Simulation summary

Crystal  Symmetry  Case  Method  Remark  Result
NbInO3(11-20) surface  R3m, no. 160  -  DFT-r2SCAN  -  surface ionization energy 4.30 eV
SnSTe  Aem2  -  r2SCAN+rVV10  doubtful: a label or description may not fit the structure that was computed  average DOS within approximately ±0.4 eV of the Fermi level 0.258 states/eV per atom
Sn2Ag14Se9  P-1, no. 2  -  DFT-r2SCAN  -  hull distance 86 meV per atom; cohesive energy 2.89 eV atom⁻¹; theoretical density 6.98 g/cm³; SOC-corrected formation energy -0.110 eV atom⁻¹
BiLiF4  I41/a, no. 88  -  PBE0  -  high-frequency relative permittivity 2.67; lowest optical phonon frequency ω_opt(Γ) 96 cm⁻¹; maximum phonon frequency ω_max at Γ (with NAC) 537 cm⁻¹
V2Co2MgO8  C2/m, no. 12  -  r2SCAN+U  -  formation energy per atom -2.19 eV atom⁻¹
CdMgGe2As4  I-4, no. 82  aluminum incorporated on the magnesium sublattice  DFT-HSE06  further charges may be stable  trap level E_t − E_v (+/0) 1.11 eV; trap depth E_c − E_t (+/0) 0.00 eV
Pt5HfSc4  P4/mmm, no. 123  -  DFT-r2SCAN  -  unscreened Drude plasma energy 6.48 eV; lowest principal unscreened plasma frequency 5.74 eV; lowest plasmon energy 2.62 eV; optical transparency window width ΔE above the plasmon 0.00 eV; −ε′/ε″ (633 nm) 0.95; solar absorptance at zero transmittance 35 %
Ag4SnGe3P4H12I8Br4  P1  -  DFT-HSE06  -  average volume per atom 28.5 Å^3/atom